First-principles data

Formula; Symmetry; Method; Result
ZrHfMgBaO6; No. 82; r²SCAN; "unit cell volume (20 atoms) 263.2 Å³; volume per atom 13.16 Å³"
SiH; P-3m1; r2SCAN+D3(BJ); "cell volume V 63.79 Å³; number of formula units Z 2"
1T-germanium disulphide; -; rev-vdW-DF2; conventional cell volume (Z = 1) 59.58 Å³
MgCu2Au; No. 119; GGA-PBEsol; cell volume V (8 atoms) 113.4 Å³
Ta3Co2Ga3; P-62m; PET-OMat-S (machine-learned potential); "unit cell volume 122.5 Å³; number of atoms in the cell 8"
NiCoIn2Sb2; No. 160; r²SCAN; "unit-cell volume (hexagonal axes) 353.3 Å³; number of atoms in the cell 18"
Fe6GeB2; No. 12; r²SCAN; cell volume V (36 atoms) 370.1 Å³
Sc2RhO5; Cmcm; r²SCAN; "unit cell volume (Z = 4) 407.7 Å³; volume per atom 12.74 Å³"